Simulation summary

crystal; symmetry; functional; remark; ΔH_mix relative to Ti2CuAl2 (I4mm) and Ti2CuPt2 (I4mm) [meV atom⁻¹]
Ti2CuAlPt intermetallic; Amm2; SOGGA11; doubtful: it includes the strain energy of another functional's geometry; -47.44